Calculated properties

Compound & Space group & lab value & Theory & Remark & Refractive index & Double refraction \\
\hline
greenockite (CdS) & - & refractive index = 2.529 (wurtzite), size of the birefringence = 0.03 (single crystal) & BLYP & of the electrons alone, at long wavelengths & 2.52 & 0.0152 \\
Ba$_3$Sc$_2$IrO$_9$ & Immm & - & PBEsol+U, on the structure from r2SCAN, of the electrons alone, at long wavelengths & - & 2.866 & 0.110 \\